Calculated properties

## Sr2Ni4GeAs3 [No. 115]
DFT (r2SCAN) results
As 4s PDOS per atom integrated over occupied states: 1.7
occupied As 4s band center relative to the Fermi level: -11.60 eV
As 4p PDOS per atom integrated over occupied states: 4.0
occupied As 4p band center relative to the Fermi level: -3.82 eV